Computed values

| compound | space group | method | result | expt. |
|---|---|---|---|---|
| Rb4(O2)3 | Fdd2, orthorhombic | r2SCAN meta-GGA | formation energy relative to the convex hull 0.0 meV atom⁻¹; cohesive energy (E_coh) 3.02 eV per atom; DOS(E_F) 0.41 per eV per atom; unenhanced Sommerfeld coefficient γ 9.7 mJ/(mol K²); mass density 3.64 g/cm3 | Rb4(O2)3 (D7_3, I-43d): density 3.53 g/cm³ |
| Mo3As2P | R32, rhombohedral | r2SCAN meta-GGA | mean coefficient of linear thermal expansion at T = 300 K 6.088 ×10⁻⁶ K⁻¹; heat-capacity-weighted average of the mode Grüneisen parameters at 300 K 1.536; C_p(300 K) 136.50 J/(mol K); S(298.15 K) 150.24 J/(mol K) | - |
| HoPd2Ge | Pnma, orthorhombic | r2SCAN meta-GGA | formation energy relative to the convex hull 0.0 meV atom⁻¹; DOS(E_F) 0.30 per eV per atom; unenhanced Sommerfeld coefficient γ 2.88 mJ/(mol K²); mass density 10.41 g/cm3 | - |
| FeCoGaGe | F-43m, cubic | r2SCAN meta-GGA | formation energy relative to the convex hull 213 meV atom⁻¹; cohesive energy (E_coh) 3.98 eV per atom; DOS(E_F) 0.29 per eV per atom; unenhanced Sommerfeld coefficient γ 2.72 mJ/(mol K²); mass density 8.95 g/cm3 | - |
| Ba2RhC2 | P-3m1, trigonal | r2SCAN meta-GGA | formation energy relative to the convex hull 0.0 meV atom⁻¹; cohesive energy (E_coh) 5.23 eV per atom; DOS(E_F) 0.81 per eV per atom; unenhanced Sommerfeld coefficient γ 9.60 mJ/(mol K²); mass density 5.66 g/cm3 | - |
| hexagonal MoSi2 | - | r2SCAN meta-GGA | S(298.15 K) 59.61 J/(mol K) | MoSi2 (I4/mmm): standard entropy 65.1 J/(mol K) (298 K) |
| tau-Ni20Al3B6 | - | r2SCAN meta-GGA | heat capacity at 50 K and constant volume 72 J/(mol K); heat capacity at 100 K and constant volume 273 J/(mol K); heat capacity at 200 K and constant volume 508 J/(mol K); heat capacity at 298 K and constant volume 606 J/(mol K); heat capacity at 600 K and constant volume 690 J/(mol K); heat capacity at 1000 K and constant volume 710 J/(mol K) | - |
| Pt2Sn3 with 6 of 12 Sn atoms replaced by In | - | r2SCAN meta-GGA | volume change on formation from the elements -3.66 %; formation enthalpy ΔH_f -0.5910 eV/atom; signed distance to the convex hull of competing phases (negative if stable) 0.0304 eV/atom | - |
| Ni2PdCu9 | P4/mmm, tetragonal | r2SCAN meta-GGA | formation energy relative to the convex hull 26 meV atom⁻¹; cohesive energy (E_coh) 4.05 eV per atom; DOS(E_F) 0.44 per eV per atom; unenhanced Sommerfeld coefficient γ 12.4 mJ/(mol K²); mass density 9.53 g/cm3 | - |
| rock-salt ScS | - | DFT (PBEsol) | mean coefficient of linear thermal expansion at T = 300 K 12.37 ×10⁻⁶ K⁻¹; heat-capacity-weighted average of the mode Grüneisen parameters at 300 K 1.870; C_p(300 K) 46.24 J/(mol K); S(298.15 K) 52.08 J/(mol K) | - |
| MgCo6P4 | P-6m2, hexagonal | r2SCAN meta-GGA | heat capacity at 50 K and constant volume 24 J/(mol K); heat capacity at 100 K and constant volume 100 J/(mol K); heat capacity at 200 K and constant volume 198 J/(mol K); heat capacity at 298 K and constant volume 235 J/(mol K); heat capacity at 600 K and constant volume 264 J/(mol K); heat capacity at 1000 K and constant volume 271 J/(mol K) | - |
| Ta2V4Ga3C3 | C2/c, monoclinic | r2SCAN meta-GGA | formation energy relative to the convex hull 0.0 meV atom⁻¹; cohesive energy (E_coh) 6.08 eV per atom; DOS(E_F) 0.55 per eV per atom; unenhanced Sommerfeld coefficient γ 15.5 mJ/(mol K²); mass density 8.97 g/cm3; formation energy per atom including spin-orbit coupling -0.584 eV per atom | - |